C13H8ClNO3 (P-1) by HSE06 -> computed direct gap Eg^dir 2.87 eV, computed band-gap energy (incl. SOC) 2.87 eV
Hf6PtAl2 (P-62m) by r2SCAN -> frequency of the lowest Γ-point optical mode (negative values denote imaginary frequencies) 85.84 cm⁻¹